Simulation summary

Task: estimate the r2SCAN result for Ca5Zn2Al (#140).
Answer: E above hull 0.0 meV/atom, cohesive energy of the solid 2.33 eV/atom, density of states at the Fermi level 0.70 per eV per atom, band value of the electronic specific heat coefficient 13.20 mJ/(mol K²) and density 2.49 g cm⁻³

Task: estimate the r2SCAN+rVV10 result for YTe2Se (#63).
Answer: E above hull 28 meV/atom, cohesive energy of the solid 4.26 eV/atom, density of states at the Fermi level 0.15 per eV per atom, band value of the electronic specific heat coefficient 1.44 mJ/(mol K²), density 6.31 g cm⁻³ and DFT+SOC formation energy -1.240 eV/atom

Task: estimate the r2SCAN+U result for CaNi2TeO6 (R3).
Answer: phonon entropy at 50 K 7 J/(mol K), phonon entropy at 100 K 37 J/(mol K), phonon entropy at 200 K 111 J/(mol K), phonon entropy at 298 K 179 J/(mol K), phonon entropy at 600 K 328 J/(mol K) and phonon entropy at 1000 K 449 J/(mol K)

Task: estimate the r2SCAN result for CuSn4S8 (#216).
Answer: E above hull 22 meV/atom, cohesive energy of the solid 3.58 eV/atom, density of states at the Fermi level 0.23 per eV per atom, band value of the electronic specific heat coefficient 6.9 mJ/(mol K²), density 4.56 g cm⁻³ and DFT+SOC formation energy -0.452 eV/atom